DFT results

With DFT-PBEsol, we obtain for In3Al2PSb4 (space group R3m, rhombohedral) a lowest optical phonon at the zone centre (negative if imaginary) of 26.65 cm⁻¹. With DFT-HSE06, we obtain for Sr2MgAu (space group R3m, rhombohedral) a lowest optical phonon at the zone centre (negative if imaginary) of 61.46 cm⁻¹. Calculations on t-elemental selenium ((10-10) biaxial strain, ε = -3%) with rev-vdW-DF2 yield a lowest optical phonon at the zone centre (negative if imaginary) of 126.9 cm⁻¹, a mean lattice thermal conductivity at 300 K of 2.598 W/(m K), a lattice thermal conductivity across the c axis at 300 K of 1.783 W/(m K), a lattice thermal conductivity along the c axis at 300 K of 4.227 W/(m K) and a mean lattice thermal conductivity at 300 K with a single isotope of each element of 2.643 W/(m K). When unstrained Se (P3121) is measured, the thermal conductivity is 4.5 W/(m K) (along c, 300 K). When unstrained Se (gray (trigonal), P3121) is measured, the thermal conductivity is 1.31 W/(m K) (in the basal plane, 298 K). When unstrained Se (hexagonal, P3121) is measured, the thermal conductivity is 2.04 W/(m K) (298 K). With DFT-r2SCAN, we obtain for CsInTe2 (space group C2) a lowest optical phonon at the zone centre (negative if imaginary) of 18.84 cm⁻¹, a mean electronic relative permittivity of 4.181 and a long-wavelength refractive index (mean over directions) of 2.045. Calculations on Mo2Zn (space group P-3m1, trigonal) with SevenNet-l3i5 (machine-learned potential) yield a lowest optical phonon at the zone centre (negative if imaginary) of 121.7 cm⁻¹. Calculations on Mn3CdN (space group Pm-3m, cubic) with DFT-r2SCAN (remark: not the ground state) yield a lowest optical phonon at the zone centre (negative if imaginary) of 155.8 cm⁻¹. Calculations on Tl3OI (space group Pm-3m, cubic) with SevenNet-0 (machine-learned potential) yield a lowest optical phonon at the zone centre (negative if imaginary) of -126.0 cm⁻¹. Calculations on Ag2HgSnSTe3 (space group Cm, monoclinic) with PET-OMAD-S (machine-learned potential) yield a lowest optical phonon at the zone centre (negative if imaginary) of 13.95 cm⁻¹. With PET-OMAD-S (machine-learned potential), we obtain for In3Al4Sb7 (space group R3m, rhombohedral) a lowest optical phonon at the zone centre (negative if imaginary) of 23.73 cm⁻¹, a mean lattice thermal conductivity at 300 K of 10.44 W/(m K), a lattice thermal conductivity across the c axis at 300 K of 11.69 W/(m K), a lattice thermal conductivity along the c axis at 300 K of 7.933 W/(m K) and a mean lattice thermal conductivity at 300 K with a single isotope of each element of 10.53 W/(m K). Calculations on Ga3Al2AsSb4 (space group R3m, rhombohedral) with DFT-r2SCAN yield a lowest optical phonon at the zone centre (negative if imaginary) of 35.64 cm⁻¹. With DFT-r2SCAN, we obtain for Cs2KAt3 (space group P-3m1, trigonal) a lowest optical phonon at the zone centre (negative if imaginary) of 29.08 cm⁻¹, a mean electronic relative permittivity of 2.920, a long-wavelength refractive index (mean over directions) of 1.709 and a birefringence (extraordinary less ordinary index) of 0.008. Calculations on Ba3Sr3As2PBr3 (space group Cm, monoclinic) ((010) biaxial strain, ε = +2.4%) with DFT-PBEsol yield a lowest optical phonon at the zone centre (negative if imaginary) of 48.32 cm⁻¹. With DFT-PBEsol, we obtain for SrLaRu2Ge2 (space group P4mm, tetragonal) a lowest optical phonon at the zone centre (negative if imaginary) of 98.95 cm⁻¹, a resistivity from phonons at 300 K (in the basal plane) of 83.15 μΩ cm, a resistivity from phonons at 300 K (along c) of 51.25 μΩ cm, an electron-phonon coupling constant λ of 0.396 and an electrons' mean free path at 300 K of 3.108 nm. Calculations on VNi2Si2 (space group I4/mmm) with DFT-HSE06 yield a lowest optical phonon at the zone centre (negative if imaginary) of 131.6 cm⁻¹. Calculations on GeClBr (space group C2/m, monoclinic) with DFT (LDA) yield a lowest optical phonon at the zone centre (negative if imaginary) of 60.16 cm⁻¹. With rVV10, we obtain for 3R-TaSe2 (space group R3m) (at 2 GPa) a lowest optical phonon at the zone centre (negative if imaginary) of 133.1 cm⁻¹. Calculations on RbSr2Ca3 (space group P4/mmm, tetragonal) with PET-MAD-S 1.6 (machine-learned potential) yield a lowest optical phonon at the zone centre (negative if imaginary) of 30.62 cm⁻¹. With HISS, we obtain for Fe2PtPd (space group P4/mmm, tetragonal) ((001) biaxial strain, ε = +0.8%) (remark: doubtful: it relaxed to a cell whose proportions differ from the given one's by over 8%) a lowest optical phonon at the zone centre (negative if imaginary) of 130.2 cm⁻¹. Calculations on Zr2InN (space group R-3m, rhombohedral) with SevenNet-0 (machine-learned potential) yield a lowest optical phonon at the zone centre (negative if imaginary) of 69.14 cm⁻¹. Calculations on MgZrN2 (space group R-3m, rhombohedral) with DFT-r2SCAN yield a lowest optical phonon at the zone centre (negative if imaginary) of 164.3 cm⁻¹, a mean lattice thermal conductivity at 300 K of 16.54 W/(m K), a lattice thermal conductivity across the c axis at 300 K of 19.02 W/(m K), a lattice thermal conductivity along the c axis at 300 K of 11.58 W/(m K) and a mean lattice thermal conductivity at 300 K with a single isotope of each element of 17.11 W/(m K). Calculations on SnSi4GeC4 (space group Cm, monoclinic) with DFT-r2SCAN yield a lowest optical phonon at the zone centre (negative if imaginary) of 108.8 cm⁻¹. With DFT-PBEsol, we obtain for Sc2ZnGa (space group Fm-3m) a lowest optical phonon at the zone centre (negative if imaginary) of 149.2 cm⁻¹. With DFT-r2SCAN, we obtain for ordered Sn0.125Ge0.75Si0.125 (space group I-4, tetragonal) a lowest optical phonon at the zone centre (negative if imaginary) of 77.86 cm⁻¹. Calculations on InGaBP3 (space group Imm2, orthorhombic) with PET-MAD-S 1.6 (machine-learned potential) yield a lowest optical phonon at the zone centre (negative if imaginary) of 77.11 cm⁻¹, a mean lattice thermal conductivity at 300 K of 26.71 W/(m K) and a mean lattice thermal conductivity at 300 K with a single isotope of each element of 27.35 W/(m K). Calculations on YSc2S3 (space group P-3m1) with DFT-PBEsol yield a lowest optical phonon at the zone centre (negative if imaginary) of 135.5 cm⁻¹. Calculations on BaCdIn3 (space group I-4m2) (+2% uniaxial strain along [100], other dimensions held) with DFT-PBEsol yield a lowest optical phonon at the zone centre (negative if imaginary) of 26.15 cm⁻¹. Calculations on LiAl2 (space group Fm-3m, cubic) with PET-OMat-S (machine-learned potential) yield a lowest optical phonon at the zone centre (negative if imaginary) of 176.2 cm⁻¹. Calculations on CaCdSi (space group F-43m, cubic) with DFT-PBEsol yield a lowest optical phonon at the zone centre (negative if imaginary) of 148.3 cm⁻¹, a mean lattice thermal conductivity at 300 K of 4.013 W/(m K) and a mean lattice thermal conductivity at 300 K with a single isotope of each element of 4.083 W/(m K). With DFT-r2SCAN, we obtain for HfNb2 (space group Cmcm) a lowest optical phonon at the zone centre (negative if imaginary) of 63.29 cm⁻¹. With MACE-MPA-0 (machine-learned potential), we obtain for Ba2MnTeO6 (space group Fm-3m, cubic) (remark: not the ground state) a lowest optical phonon at the zone centre (negative if imaginary) of 103.2 cm⁻¹. With MACE-MPA-0 (machine-learned potential), we obtain for Rh3PtAl4 (space group Pmmm, orthorhombic) (pressurized to 3 GPa) a lowest optical phonon at the zone centre (negative if imaginary) of 83.07 cm⁻¹. With DFT-HSE06, we obtain for Ba5Sb2OS (space group P4/mmm, tetragonal) a lowest optical phonon at the zone centre (negative if imaginary) of -67.54 cm⁻¹.